Calculated properties

LaPd4Zn [F-43m] | SevenNet-0 (machine-learned potential) | cell volume V (Z = 4): 443.4 Å³
rhombohedral AlPtCaSr [#160] | r²SCAN | unit cell volume (hexagonal axes, 12 atoms): 380.3 Å³ | volume per atom: 31.69 Å³
rhombohedral BiLiTe2 [#166] | r²SCAN+rVV10 | cell volume V (hexagonal axes, Z = 3): 351.5 Å³
orthorhombic Al2LiO2N [#26] | r²SCAN+rVV10 | volume of the conventional unit cell (24 atoms): 241.4 Å³
orthorhombic CuKS [#63] | r²SCAN | unit cell volume: 257.7 Å³ | number of atoms in the cell: 12 | volume per atom: 21.47 Å³
monoclinic Ca2MgWO6 (calcium magnesium tungstate) [#14] | r²SCAN+U | conventional cell volume (Z = 2): 231.4 Å³
TiNbInC [P-3m1] | r²SCAN | cell volume: 123.3 Å³ | number of atoms in the cell: 8
rhombohedral ordered MgSe0.25Te0.75 [#160] | GGA-PBEsol | unit cell volume (hexagonal axes, 24 atoms): 755.4 Å³
monoclinic TlOsOCl4 [#12] | r²SCAN+rVV10 | cell volume V: 301.2 Å³ | number of atoms in the cell: 14 | volume per atom: 21.51 Å³
RuWN2 [R-3m] | GGA-PBEsol | cell volume V (hexagonal axes): 117.0 Å³ | number of formula units Z: 3
α-Ti [P63/mmc] | WC | conventional cell volume (2 atoms): 33.60 Å³
monoclinic IrCuTeO6 [#15] | r²SCAN+U | unit cell volume (Z = 4): 407.2 Å³ | volume per atom: 11.31 Å³
orthorhombic ordered Sn0.2Si0.8C [#44] | GFN1-xTB (tight binding) | volume of the conventional unit cell: 232.2 Å³ | number of atoms in the cell: 20
rutile magnesium fluoride [#136] | PET-OMAD-S (machine-learned potential) | cell volume (6 atoms): 65.91 Å³
NaAlSi [P4/nmm] | GGA-PBEsol | unit cell volume (Z = 2): 123.1 Å³
MoSiC2 [P-4m2] | LDA | unit cell volume (4 atoms): 45.57 Å³